Computed values

With SevenNet-0 (machine-learned potential), we obtain for Sc2SbSe (Pnma) a formation energy per atom of -1.38 eV per atom.

With r²SCAN, we obtain for Ti3PdN (Cmcm) a V/N of 13.7 Å3/atom.

Calculations on alpha-LuAlB4 with r²SCAN yield a modulus of rigidity (G) of 160 GPa, a Young's modulus of 374 GPa, a negative ratio of transverse to axial strain of 0.17, a density of 6.95 g cm⁻³, a bulk modulus under hydrostatic loading of 184 GPa and an A^U of 0.77.

With r²SCAN, we obtain for trigonal zirconium titanium carbide (ZrTi3C2) (P-3m1) a magnetic moment on the zirconium atom of 0.03 μB and a magnetic moment on the titanium atom of 0.05 μB.

Calculations on orthorhombic Ba-Sr-In compound BaSr2In (Immm) with r²SCAN yield a plasma frequency ωp of 2.80 eV, a root-mean-square Fermi velocity of 3.73 ×10⁵ m/s, a ρ·λ of 26.5 ×10⁻¹⁶ Ω m², a lowest plasma frequency ωp of 2.61 eV, a largest principal value of ωp of 3.11 eV and a ρ × λ (best axis) of 22.6 ×10⁻¹⁶ Ω m².

With HSE06, we obtain for RbK4CuAs2 (R-3m) a theoretical smallest direct gap of 1.529 eV.

With r²SCAN+U shifted to the HSE06 gap, we obtain for monoclinic Ti4O3F9 (C2) a refractive index n (λ → ∞) of 2.16, an ε∞ of 4.67, a birefringence in the long-wavelength limit of 0.610, a double refraction for 589 nm light of 0.643 and a direct absorption edge (α = 1 μm⁻¹) of 1.29 eV.

With HSE06, we obtain for monoclinic BPN3H9 (P2_1/c) a theoretical min. direct gap of 6.62 eV and a theoretical energy gap including spin-orbit interaction of 6.62 eV.

Calculations on Bi2Se3(0001) (R-3m) covered by RbI(100) (Fm-3m) with r²SCAN+rVV10 yield a W_sep of 0.22 J/m2, a minimum distance across the interface d_min of 3.71 Å and an interfacial dipole energy of -0.20 eV.

With G0W0@r²SCAN (with r²SCAN's spin-orbit coupling added), we obtain for Li2PdBr4 (Cmce) a theoretical lowest direct G₀W₀ quasiparticle gap including SOC of 1.95 eV and a smallest vertical gap minus band gap by single-shot GW including spin-orbit effects of 0.02 eV.

With r²SCAN, we obtain for orthorhombic La-Mg-Rh-Pt compound La2Mg4RhPt (Amm2) an imaginary part of the interband dielectric function at 0.5 eV of 61, an imaginary part of the interband dielectric function at 0.75 eV of 43, an imaginary part of the interband dielectric function at 1 eV of 29, an imaginary part of the interband dielectric function at 1.25 eV of 22, an imaginary part of the interband dielectric function at 1.5 eV of 22 and an imaginary part of the interband dielectric function at 2 eV of 21.

Calculations on tetragonal Mn-Ni compound MnNi5 (P4/mmm) with r²SCAN yield a ρλ along the worst axis of 35.0 ×10⁻¹⁶ Ω m² and a degree of spin polarization of the current of 5 %.

Calculations on the Li_Mg defect in tetragonal magnesium zinc nitride (Mg2ZnN2) (I4/mmm) (at the chemical potentials of the host's decomposition phases) with r²SCAN with HSE06 band edges yield a formation energy (EF = Eg/2) of 1.43 eV.

With r²SCAN+U, we obtain for the (010) surface plane of triclinic calcium iron oxide (Ca2Fe3O8) (P-1) (O-terminated, with O and Fe beneath) a site-projected magnetic moment of the outermost Fe atoms of 2.96 μB.

With r²SCAN, we obtain for cubic calcium silver silicide (Ca2AgSi) (Fm-3m) a plasma frequency ωp of 4.09 eV, a root-mean-square Fermi velocity of 5.19 ×10⁵ m/s and a ρ·λ of 18.3 ×10⁻¹⁶ Ω m².

With r²SCAN, we obtain for La2Rh4Ga3Al (P-4m2) a CIELAB lightness of 79, an a* value of -3, a b* value of 0.00 and a chroma (C*ab) of 3.